Compound, Symmetry, Functional, Remark, Result
SrBiO₂I, "Cmcm, orthorhombic", DFT-PBE, -, unit cell volume (20 atoms) 480.9 Å³; volume per atom 24.04 Å³
Ti2PoO6, P-1, r2SCANh, -, cell volume 221.9 Å³; number of formula units Z 2; volume per atom 12.33 Å³
NaLi₃SiO₄, "P1, triclinic", DFT (LDA), -, unit cell volume (Z = 5) 432.0 Å³
SrDy₂CuO₅, "Pnma, orthorhombic", DFT (r2SCAN), -, unit cell volume (36 atoms) 475.6 Å³
CuMnF₄, "I4/mcm, tetragonal", r2SCAN+rVV10, -, cell volume 264.5 Å³; number of atoms in the cell 24
HfCr₄Zn₃, "P4/mmm, tetragonal", DFT (r2SCAN), not the ground state, cell volume (8 atoms) 123.5 Å³; volume per atom 15.44 Å³
Mg₃NbN₃, "Cmcm, orthorhombic", LDA+SOC, -, unit cell volume 352.9 Å³; number of atoms in the cell 28
LiZnBiF₆, "P3, trigonal", DFT (r2SCAN), -, unit cell volume 103.8 Å³; number of formula units Z 1; volume per atom 11.54 Å³
MgCd₂ZnTeS₃, "Cm, monoclinic", DFT-PBEsol, -, unit cell volume 398.5 Å³; number of formula units Z 2
Pt₈Cu₃AgGa₄, "Immm, orthorhombic", DFT (r2SCAN), -, volume of the conventional unit cell (32 atoms) 457.7 Å³
Ag₃₂BiO₁₆N₁₅S₈, "P1, triclinic", r2SCANh, -, volume of the conventional unit cell 1119 Å³; number of formula units Z 1; volume per atom 15.54 Å³
Ba₄Si₃O₁₀, "Cmce, orthorhombic", r2SCANh, -, volume of the unit cell (Z = 4) 886.0 Å³; volume per atom 13.03 Å³
SnSi₂O₆, "C2, monoclinic", PET-OMat-S (machine-learned potential), -, unit cell volume (Z = 2) 267.9 Å³; volume per atom 14.89 Å³
Mg₂PtO₄, "Imma, orthorhombic", r2SCAN+rVV10, -, volume of the unit cell 306.3 Å³; number of atoms in the cell 28
ZnPd₂SiO₅, "P222₁, orthorhombic", DFT (r2SCAN), -, volume of the unit cell (Z = 8) 896.4 Å³
Zr₂IrCo, "P4/mmm, tetragonal", DFT-PBEsol, -, conventional cell volume 66.67 Å³; number of atoms in the cell 4
Ca₂DyS₃, "P3̄m1, trigonal", DFT (r2SCAN), -, conventional cell volume 137.0 Å³; number of formula units Z 1
NbTaV₂O₈, "Pm, monoclinic", DFT-PBE, -, volume of the unit cell 135.9 Å³; number of formula units Z 1
BaSrZn2Ge2, P-3m1, DFT (r2SCAN), -, cell volume V (6 atoms) 155.9 Å³
SrSnS2, P21/m, PET-OMAD-S (machine-learned potential), -, conventional cell volume (8 atoms) 203.6 Å³; volume per atom 25.45 Å³
TaReS3Se, P3m1, PBE+D3(BJ), -, unit cell volume 221.1 Å³; number of atoms in the cell 12
Ba₂Pr₃As₄Br, "R3̄m, rhombohedral", r2SCAN+rVV10, -, conventional cell volume (hexagonal axes) 941.4 Å³; number of atoms in the cell 30
WCrO₆, "P4/mmm, tetragonal", PET-OMat-S (machine-learned potential), -, cell volume 110.3 Å³; number of atoms in the cell 8
SrBaRhO4, I4mm, SevenNet-0 (machine-learned potential), -, volume of the conventional unit cell 210.7 Å³; number of formula units Z 2